vdW-DF-cx run on GeSb2S4 (R3m) finished: volume of the conventional unit cell (hexagonal axes, 21 atoms) = 475.4 Å³
GGA-PBEsol run on CsKMnF2Cl4 (I-4m2) finished: unit cell volume = 450.4 Å³, number of atoms in the cell = 18
MACE-MPA-0 (machine-learned potential) run on GaSc6AlN8 (Pmm2) finished: volume of the conventional unit cell = 174.5 Å³, number of formula units Z = 1
GGA-PBE run on ordered Sc0.5Ga0.5N (P3m1) finished: unit cell volume (4 atoms) = 52.70 Å³, volume per atom = 13.18 Å³
r²SCAN run on Sc6Si2TeSe3 (C2/m) finished: cell volume = 514.3 Å³, number of formula units Z = 2
PET-OMat-S (machine-learned potential) run on Al3Ru2 intermetallic (P-3m1) finished: unit cell volume (5 atoms) = 78.30 Å³
rVV10 run on As3P (P-3m1) finished: unit cell volume (Z = 2) = 198.1 Å³, volume per atom = 24.76 Å³
r²SCAN+rVV10 run on thallium tantalum selenide (I-43m) finished: volume of the conventional unit cell = 490.4 Å³, number of formula units Z = 2
r²SCAN run on AgCeNSe (P4/nmm) finished: volume of the conventional unit cell (Z = 2) = 151.6 Å³
r²SCAN run on Nb6MoMn intermetallic (Cmmm) finished: unit cell volume (Z = 2) = 267.6 Å³
SevenNet-0 (machine-learned potential) run on InGa3Al2N6 (indium gallium aluminum nitride) (Cm) finished: cell volume (24 atoms) = 288.5 Å³
PBE+U run on Pb3Mn2Ge4O14 (P321) finished: volume of the unit cell (Z = 1) = 325.7 Å³